| Crystal | Symmetry | Theory | HSE06 lattice thermal conductivity along the most conductive direction at room temperature [W m-1 K-1] |
|---|---|---|---|
| ZnAg2SiO4 | Pc | HSE06 | 1.06 |